| Compound | Symmetry | System | Theory | Remark | Result |
|---|---|---|---|---|---|
| Mn2SnF6 | C2/m | - | r2SCAN+U | - | electron occupation of the 2p subshell per fluorine atom 5.7; F 2p-band center vs. VBM (occupied states) -4.53 eV |
| IGZO | #10 | (Li_Zn–Ga_Zn) defect complex, ordered alloy phase | hybrid DFT (HSE06) | - | binding energy (Fermi energy at the valence band edge, positive means attraction) -0.10 eV; binding energy (Fermi energy at mid-gap, positive means attraction) 0.45 eV; binding energy (Fermi energy at the conduction band edge, positive means attraction) 0.45 eV; binding energy (neutral pair from neutral constituents, positive means attraction) 2.84 eV |
| NpBa2Na3S6 | #12 | - | r2SCAN+rVV10 | - | maximum spin moment within an atomic sphere 2.39 Bohr magnetons |
| Al13Ga2La15Pb2O48 | #146 | - | r2SCANh | - | formation energy -3.38 eV per atom |
| ThSe2Cl2 | #12 | 2D slab, number of layers: 2 | HSE12 | - | surface ionisation energy 6.60 eV |
| ordered Mg0.8Cd0.2S | #119 | - | DFT (r2SCAN) | signs depend on the cell's orientation | EO coefficient r51 0.67 pm/V; EO coefficient r13 0.58 pm/V |
| ordered Ga0.875Al0.125Sb | #216 | vanadium dopant on a Ga site, 24g site at (0.0, 0.25, 0.25), under growth conditions most favorable to the defect | r2SCAN+rVV10 with HSE06 band edges | further charges may be stable | formation energy in the 0 charge state with the Fermi level at the valence band maximum 1.35 eV; formation energy in the -1 charge state with the Fermi level at the valence band maximum 2.05 eV |
| ordered Ba0.5Ca0.5O | #62 | - | GW (G0W0 from r2SCAN) | - | calculated band gap 4.86 eV |